Simulation summary

At the DFT-r2SCAN level, ordered In0.25Al0.75N in Pmn21 shows a volume of the conventional unit cell (16 atoms) of 184.3 Å³.
According to OFR2, intermetallic CrNiRh2 in P4/mmm (remark: doubtful) has a volume of the conventional unit cell of 49.78 Å³ and a number of formula units Z of 1.
According to DFT-r2SCAN, zinc indium selenide in P-42m has a volume of the conventional unit cell of 190.8 Å³ and a number of formula units Z of 1.
At the r2SCAN+rVV10 level, MgCd2ZnTe4 (magnesium cadmium zinc telluride) in I-4 shows a volume of the conventional unit cell of 524.0 Å³ and a number of atoms in the cell of 16.
At the MACE-MPA-0 (machine-learned potential) level, LiPr2O3H in Immm shows a volume of the conventional unit cell (Z = 2) of 169.1 Å³.
According to MACE-MPA-0 (machine-learned potential), Ba4SrMg3Si4 (barium strontium magnesium silicide) in Pm has a volume of the conventional unit cell (Z = 1) of 360.5 Å³.
At the DFT-HSE06 level, intermetallic Ta4W in I4/m shows a volume of the conventional unit cell (Z = 2) of 176.4 Å³ and a volume per atom of 17.64 Å³.
At the DFT-r2SCAN level, ZrNbC2 in P4/mmm shows a volume of the conventional unit cell of 48.32 Å³ and a number of atoms in the cell of 4.
According to DFT-r2SCAN, Y2CSe in R-3m has a volume of the conventional unit cell (hexagonal axes, Z = 3) of 242.5 Å³ and a volume per atom of 20.21 Å³.
According to SG4, TiNbGaC (titanium niobium gallium carbide) in P63mc has a volume of the conventional unit cell (8 atoms) of 109.4 Å³ and a volume per atom of 13.68 Å³.
At the DFT-PBEsol level, TaNbAsP in Imm2 shows a volume of the conventional unit cell of 130.3 Å³, a number of formula units Z of 2 and a volume per atom of 16.28 Å³.
According to DFT-PBEsol, Mg2GaSi (magnesium gallium silicide) in C2 has a volume of the conventional unit cell of 152.4 Å³, a number of atoms in the cell of 8 and a volume per atom of 19.05 Å³.
At the DFT-r2SCAN level, Cs4PbCTe in R3m shows a volume of the conventional unit cell (hexagonal axes) of 1174 Å³ and a number of atoms in the cell of 21.
At the DFT-r2SCAN level, rhombohedral BaTiO3 in R3m shows a volume of the conventional unit cell (hexagonal axes, Z = 3) of 195.4 Å³.
According to DFT-r2SCAN, intermetallic CaPtZn in Cmcm has a volume of the conventional unit cell of 237.4 Å³ and a number of formula units Z of 4.
According to DFT-r2SCAN, Ba2NF in R-3m has a volume of the conventional unit cell (hexagonal axes, 12 atoms) of 275.2 Å³.